MACE-MPA-0 (machine-learned potential) gives Zr2Ni2ZnGe (zirconium nickel zinc germanide) (Amm2) a unit cell volume (24 atoms) of 367.4 Å³. WC gives TiTa2C3 (Immm) a unit cell volume of 128.5 Å³, a number of formula units Z of 2 and a volume per atom of 10.71 Å³. r2SCAN gives SrZrTeO6 (P312) a unit cell volume (Z = 1) of 133.9 Å³. r2SCAN predicts that W8Mo (I4/mmm) has a unit cell volume (Z = 2) of 285.3 Å³. r2SCAN predicts that Lu3O4F (Cc) has a unit cell volume (32 atoms) of 431.4 Å³. PBE predicts that diamond cubic elemental silicon has a unit cell volume of 163.5 Å³ and a number of atoms in the cell of 8. r2SCAN predicts that TiFeNi14 intermetallic (P4/mmm) has a unit cell volume of 173.6 Å³, a number of formula units Z of 1 and a volume per atom of 10.85 Å³. MACE-MPA-0 (machine-learned potential) predicts that IrCo2CuAl2 intermetallic (P-4m2) (remark: not the ground state) has a unit cell volume of 92.97 Å³, a number of formula units Z of 1 and a volume per atom of 15.50 Å³.